Simulation summary

Al2 Mn1 Nb1 [P4/mmm, tetragonal] by r2SCAN meta-GGA -> atomic volume 15.3 A^3/atom
Co2TaSi3 [P-4m2] by DFT (PBEsol) -> atomic volume 13.7 A^3/atom
Au1 Sn2 Sr1 [Cmcm, orthorhombic], +2% uniaxial strain along [100] by DFT (PBEsol) -> atomic volume 27.2 A^3/atom
Bi1 La1 O2 S1 [P2_1/m, monoclinic] by r2SCAN meta-GGA -> atomic volume 20.4 A^3/atom